Simulation summary

[r2SCAN with HSE06 band edges] Ba2BiSbO6 [C2/m], Bi vacancy, in the growth that favours it most: ΔEf(q = -3) with the Fermi energy at the VBM = 3.75 eV
[r2SCAN+rVV10 with HSE06 band edges] Mg4Se3S [Pmn21], S vacancy, in the growth that favours it most (remark: further charges may be stable): ΔEf(q = +2) with the Fermi energy at the VBM = -2.61 eV, ΔEf(q = +1) with the Fermi energy at the VBM = -0.59 eV, ΔEf(q = 0) with the Fermi energy at the VBM = 1.33 eV, ΔEf(q = -1) with the Fermi energy at the VBM = 5.30 eV, ΔEf(q = -2) with the Fermi energy at the VBM = 9.96 eV
[r2SCAN with HSE06 band edges] SrCaC2O6 [Pmc2_1, no. 26], La-on-Ca substitution (LaCa), in the growth that favours it most (remark: further charges may be stable): ΔEf(q = +1) with the Fermi energy at the VBM = -2.72 eV, ΔEf(q = 0) with the Fermi energy at the VBM = 2.35 eV, ΔEf(q = -1) with the Fermi energy at the VBM = 7.39 eV
[r2SCAN with HSE06 band edges] kesterite Cu2ZnSnSe4 [I-4], Al on Zn's site, in the growth that favours it most: ΔEf(q = +1) with the Fermi energy at the VBM = -0.16 eV, ΔEf(q = 0) with the Fermi energy at the VBM = 0.61 eV
[r2SCAN with HSE06 band edges] CsNa8B21O36 [I-4], N on O's site, site 8g at 0.07 0.2 0.53, in the growth that favours it most: ΔEf(q = +2) with the Fermi energy at the VBM = 2.66 eV, ΔEf(q = +1) with the Fermi energy at the VBM = 2.27 eV, ΔEf(q = 0) with the Fermi energy at the VBM = 2.65 eV, ΔEf(q = -1) with the Fermi energy at the VBM = 5.36 eV
[r2SCAN with HSE06 band edges] SrSiO3 [Pm-3m, no. 221], Al-on-Si substitution (AlSi), in the growth that favours it most (remark: further charges may be stable): ΔEf(q = +1) with the Fermi energy at the VBM = 1.36 eV, ΔEf(q = -1) with the Fermi energy at the VBM = 0.86 eV
[r2SCAN+rVV10 with HSE06 band edges] ZrS2 [P6_3mc, no. 186], Al-on-Zr substitution (AlZr), in the growth that favours it most (remark: further charges may be stable): ΔEf(q = +1) with the Fermi energy at the VBM = 1.39 eV, ΔEf(q = -1) with the Fermi energy at the VBM = 1.97 eV
[r2SCAN+rVV10 with HSE06 band edges] InAsS4 [I-4, no. 82], S monovacancy (VS), in the growth that favours it most: ΔEf(q = +2) with the Fermi energy at the VBM = -0.25 eV, ΔEf(q = +1) with the Fermi energy at the VBM = 0.39 eV, ΔEf(q = 0) with the Fermi energy at the VBM = 1.03 eV, ΔEf(q = -1) with the Fermi energy at the VBM = 3.16 eV, ΔEf(q = -2) with the Fermi energy at the VBM = 5.68 eV
[r2SCAN+rVV10 with HSE06 band edges] CdCu2SiTe2Se2 [Fmm2, no. 42], P-on-Si substitution (PSi), in the growth that favours it most: ΔEf(q = +1) with the Fermi energy at the VBM = 0.99 eV, ΔEf(q = 0) with the Fermi energy at the VBM = 1.73 eV, ΔEf(q = -1) with the Fermi energy at the VBM = 2.71 eV
[r2SCAN with HSE06 band edges] NaHf2As3O12 [R-3c, no. 167], Hf antisite on the Na site (HfNa), in the growth that favours it most: ΔEf(q = +3) with the Fermi energy at the VBM = -4.26 eV, ΔEf(q = +2) with the Fermi energy at the VBM = -1.24 eV, ΔEf(q = 0) with the Fermi energy at the VBM = 5.33 eV, ΔEf(q = -1) with the Fermi energy at the VBM = 8.50 eV
[r2SCAN with HSE06 band edges] monoclinic Cu2GeS3 [Cc], interstitial H, in the growth that favours it most: ΔEf(q = +1) with the Fermi energy at the VBM = 1.04 eV, ΔEf(q = 0) with the Fermi energy at the VBM = 2.14 eV, ΔEf(q = -1) with the Fermi energy at the VBM = 2.61 eV
[r2SCAN+rVV10 with HSE06 band edges] Ca2Sb2S5 [P2_1/c, no. 14], S antisite on the Sb site (SSb), site 4e at 0.38 0.66 0.95, in the growth that favours it most: ΔEf(q = +1) with the Fermi energy at the VBM = 0.62 eV, ΔEf(q = 0) with the Fermi energy at the VBM = 1.26 eV, ΔEf(q = -1) with the Fermi energy at the VBM = 2.20 eV